DFT results

Calculations on SnO2 (tin dioxide) [P6_422, no. 181] with PBE yield a unit cell volume (Z = 3) of 209.5 Å³.
Calculations on Hf3ZrIn3 [P63/m] with r2SCAN yield a unit cell volume (Z = 2) of 307.7 Å³.
With SevenNet-l3i5 (machine-learned potential), we obtain for Al2MoNi [P4/mmm, no. 123] (remark: doubtful: it relaxed to a cell whose proportions differ from the given one's by over 8%) a unit cell volume of 55.30 Å³ and a number of formula units Z of 1.
With PET-OMat-S (machine-learned potential), we obtain for Al6CdW3Zn2 [Fmmm, no. 69] a unit cell volume (48 atoms) of 745.0 Å³.
With r2SCAN+rVV10, we obtain for GeSn3Te4 [I-43m, no. 217] a unit cell volume of 1944 Å³ and a number of formula units Z of 8.
Calculations on Cl10Cs6FeZn [I-42m, no. 121] with PET-OMat-S (machine-learned potential) yield a unit cell volume of 1324 Å³, a number of atoms in the cell of 36 and a volume per atom of 36.77 Å³.
With PBE+D3(BJ), we obtain for WMo3Te7S [Pm] a unit cell volume of 282.7 Å³ and a number of formula units Z of 1.
Calculations on Hf3Sn [Pm-3n, no. 223] with r2SCAN yield a unit cell volume of 172.7 Å³ and a number of formula units Z of 2.
With r2SCAN+rVV10, we obtain for CuGdZn2 [Cmcm, no. 63] a unit cell volume (16 atoms) of 275.4 Å³.
Calculations on CrCo2Al [Fm-3m] with optB88-vdW yield a unit cell volume (16 atoms) of 184.1 Å³.
With HSE06, we obtain for K2ReCl6 (potassium hexachlororhenate) [P4/mmm, no. 123] a unit cell volume of 248.8 Å³ and a number of formula units Z of 1.
With r2SCAN+U, we obtain for perovskite CaCrO3 a unit cell volume of 209.8 Å³ and a number of formula units Z of 4.